DFT results

crystal  symmetry  method  remark  result  measured
CdCl2-type Cl2Co  R-3m  r²SCAN+U+rVV10  -  energy above the hull (EAH) 0.0 meV atom⁻¹; density 3.44 g/cm3  density 3.36 g/cm³ (hexagonal, 298 K)
C15H15NO3S  P-1  r²SCAN+rVV10  -  energy above the hull (EAH) 192 meV atom⁻¹; cohesive energy Ec 4.96 eV per atom; density 1.47 g/cm3  -
iron indium oxide (FeInO3)  Pnma  r²SCAN+U  -  energy above the hull (EAH) 59 meV atom⁻¹; density 6.69 g/cm3  -
BaAlBrCl4  C2/m  r²SCAN+rVV10  -  energy above the hull (EAH) 93 meV atom⁻¹; cohesive energy Ec 3.99 eV per atom; density 2.65 g/cm3  -
Cl2GeLaPr  P3m1  r²SCAN+rVV10  4f levels left out  energy above the hull (EAH) 18 meV atom⁻¹; density 4.85 g/cm3  -
barium yttrium chromium fluoride (Ba2YCr2F11)  P32  r²SCAN+U  -  energy above the hull (EAH) 89 meV atom⁻¹; density 4.79 g/cm3  -
potassium thallium rhenium fluoride (KTl2ReF8)  P2/m  r²SCAN  -  energy above the hull (EAH) 80 meV atom⁻¹; cohesive energy Ec 3.96 eV per atom; density 5.29 g/cm3; spin-orbit-corrected formation energy per atom -2.301 eV per atom  -
gadolinium scandium oxide (Gd3ScO6)  R-3  r²SCAN  -  energy above the hull (EAH) 0.0 meV atom⁻¹; cohesive energy Ec 7.08 eV per atom; density 6.93 g/cm3  -
lithium europium copper fluoride (LiEuCu2F8)  I422  r²SCAN+U  -  energy above the hull (EAH) 32 meV atom⁻¹; density 5.07 g/cm3  -
CoO6Si2Zn  Pbca  r²SCAN+U  -  energy above the hull (EAH) 25 meV atom⁻¹; density 4.32 g/cm3  -
Sr2La6Cu7FeO20  Pm  r²SCAN+U  -  energy above the hull (EAH) 5 meV atom⁻¹; density 6.73 g/cm3  -
Al3IS3  Pnma  r²SCAN+rVV10  -  energy above the hull (EAH) 67 meV atom⁻¹; cohesive energy Ec 4.11 eV per atom; density 2.86 g/cm3; spin-orbit-corrected formation energy per atom -0.975 eV per atom  -